{"compound": "MgNiH3", "space_group": "Pm-3m", "system": "element: H", "method": "PBEsol, harmonic", "upper bound over lower bound of the lowest phononic bandgap from DFT-PBEsol (taken as 1 without a gap)": 1.75, "E_ZPE from PBEsol phonons [meV per atom]": 112.8, "phonon entropy at 298 K calculated with the PBEsol functional [J/(mol K)]": 76.0, "PBEsol harmonic phonon heat capacity CV at 298 K [J/(mol K)]": 74.5, "normalized first moment of the H partial phonon DOS (PBEsol) [1/cm]": 890}
{"compound": "ScGaAl2", "space_group": "P4/mmm", "method": "a learned potential, harmonic, at constant volume, on a structure that the potential relaxed and DFT didn't", "MLIP harmonic CV(298 K) [J/(mol K)]": 90.8}
{"compound": "LiNi4Sn5", "space_group": "P-6m2", "method": "r²SCAN, harmonic", "band-edge frequency ratio f_upper/f_lower of the first phononic bandgap calculated with r2SCAN (1 if no gap exists)": 1.1, "zero-point energy (ZPE) calculated with r2SCAN [meV per atom]": 31.1, "DFT (r2SCAN) vibrational entropy at T = 298 K [J/(mol K)]": 341}
{"compound": "CsCl-type LiAg", "space_group": "Pm-3m", "method": "GGA-PBEsol", "average linear CTE at room temperature [ppm/°C]": 31.98, "thermodynamic Grüneisen parameter γth at room temperature": 1.940, "heat capacity Cp at room temperature [J/(mol K)]": 47.40, "S_298.15 [J/(mol K)]": 67.46}
{"compound": "YAg2Sn", "space_group": "Fm-3m", "method": "GGA-PBEsol", "lowest zone-center optical phonon frequency (negative if imaginary) [1/cm]": 94.43, "average linear CTE at room temperature [ppm/°C]": 17.78, "thermodynamic Grüneisen parameter γth at room temperature": 2.324, "heat capacity Cp at room temperature [J/(mol K)]": 102.08, "S_298.15 [J/(mol K)]": 186.72}
{"compound": "AgAlTe2", "space_group": "I-42d", "method": "GGA-PBEsol", "average linear CTE at room temperature [ppm/°C]": 5.427, "thermodynamic Grüneisen parameter γth at room temperature": 0.622, "heat capacity Cp at room temperature [J/(mol K)]": 94.68, "S_298.15 [J/(mol K)]": 166.32}
{"compound": "Hf5CuSn3", "space_group": "P63/mcm", "method": "PET-MAD, by thermodynamic integration", "melting point predicted by a universal machine-learning interatomic potential [K]": 1947, "ΔH_fus (uMLIP) [kJ/mol]": 283.5, "ΔV_fus/V from a universal MLIP [%]": 7.0}
{"compound": "NiAs-type platinum monobismuthide (PtBi)", "space_group": "P63/mmc", "method": "PET-OMAD-S (machine-learned potential)", "lowest zone-center optical phonon frequency (negative if imaginary) [1/cm]": 63.02, "average linear CTE at room temperature [ppm/°C]": 10.62, "in-plane (⊥ c) coefficient of linear thermal expansion at room temperature [ppm/°C]": 19.03, "CTE ∥ c at room temperature [ppm/°C]": -6.214, "thermodynamic Grüneisen parameter γth at room temperature": 1.938, "heat capacity Cp at room temperature [J/(mol K)]": 49.98}